DFT (LDA) run on tetragonal AgIn3As2Te2 (space group No. 115) finished: lowest optical phonon at the zone centre (negative if imaginary) = 28.20 cm⁻¹
r2SCAN+rVV10 run on trigonal sodium lithium technetium bromide (NaLiTcBr6) (space group No. 163) finished: distance to the next valence band of its spin = 0.00 eV